* ordered BeTe0.5Se0.5 [I-42d], Te-site vacancy, defect formation energy minimized over growth conditions: r2SCAN with HSE06 band edges formation energy ΔE_f with the Fermi level at the center of the bandgap 3.42 eV
* Al2Zr2TeSe [P4mm], +2% biaxial strain in the (110) plane: GGA-PBEsol average DOS within approximately ±0.2 eV of the Fermi level 0.692 states/eV per atom, strain energy per atom 4.956 meV atom⁻¹, mean in-plane stress (negative in compression) 1.873 GPa
* SrLa2MgCo [P4/mmm]: r²SCAN avg. Bader charge (Sr) 0.92 e, avg. Bader charge (La) 0.53 e, avg. Bader charge (Mg) 0.67 e, avg. Bader charge (Co) -2.58 e
* AgCO3 [C2/c]: r2SCAN and HSE06 band center of the strongest IR absorption 1305 cm^-1, maximum IR mode intensity 3364 km/mol, total intensity of the IR-active modes 6605 km/mol, frequency of the highest polar LO mode 1508 cm^-1
* Fe3(SO4)2(OH)5·2H2O [P1]: r2SCAN+U+rVV10 net magnetic moment μ 0.00 μB/atom
* Ca6As2N [P2_1/c]: r2SCAN+rVV10 net magnetic moment μ 0.11 μB/atom
* CoNi2Pd [P4/mmm]: r2SCAN + spin-orbit coupling anisotropy constant K -1.12 MJ/m³, MCA energy -0.11 meV per magnetic atom, spin-only saturation magnetization μ₀M_s 0.91 T
* Ca4Ni4Al [C2/m]: HISS calculated VBM–CBM gap 0.00 eV
* Ba6As2SeS [P2_1/c]: r2SCAN+rVV10 energy above hull (E_hull) 90 meV atom⁻¹, atomisation energy per atom 4.10 eV per atom, density ρ 4.63 g/cc
* Ta2Pd8Al [Immm]: r²SCAN reflectivity for light of wavelength 450 nm 57 %, reflectivity for light of wavelength 550 nm 56 %, reflectivity for light of wavelength 633 nm 56 %, reflectivity for light of wavelength 650 nm 55 %
* Ca4Ni4Ge3 [Cmcm]: r²SCAN Ni 3d orbital occupancy per atom 9.0, normalized first moment of the occupied Ni 3d projected density of states about E_F -1.86 eV, Ge 4s orbital occupancy per atom 1.6, normalized first moment of the occupied Ge 4s projected density of states about E_F -8.90 eV, Ge 4p orbital occupancy per atom 3.8, normalized first moment of the occupied Ge 4p projected density of states about E_F -2.78 eV
* AgHg2GaS4 [I-42m], Nd replacing Hg, defect formation energy minimized over growth conditions: r2SCAN with HSE06 band edges formation energy ΔE_f with the Fermi level at the center of the bandgap 0.63 eV